{"compound": "NaP (sodium monophosphide)", "space_group": "P2_12_12_1", "method": "r2SCAN", "remark": "signs depend on the cell's orientation", "electronic EO coefficient r41^el [pm/V]": 1.89, "electronic EO coefficient r63^el [pm/V]": 1.25, "electronic EO coefficient r52^el [pm/V]": 1.26}
{"compound": "ZnCdSi2As4", "space_group": "I-4", "method": "r2SCAN", "remark": "signs depend on the cell's orientation", "electronic EO coefficient r63^el [pm/V]": -3.62, "electronic EO coefficient r41^el [pm/V]": -3.58, "electronic EO coefficient r51^el [pm/V]": 0.09, "electronic EO coefficient r13^el [pm/V]": 0.09}